Computed values

Compound  Space group  Theory  D(E_F) [per eV per atom]
tetragonal V5Fe4P4  #87  DFT (r2SCAN)  0.42
Sc2NbCo5B2  P4/mbm  DFT (r2SCAN)  0.33
orthorhombic YMnGe  #62  DFT (r2SCAN)  0.50
rhombohedral Y3Se  #166  r²SCAN+rVV10  0.70
monoclinic CoNi4Pt3  #12  DFT (r2SCAN)  0.71
trigonal KCoTc2O8  #147  r²SCAN+U  0.41
tetragonal Ti3Mn2Ag  #123  DFT (r2SCAN)  0.55
hexagonal Ag6Zn6In  #191  DFT (r2SCAN)  0.23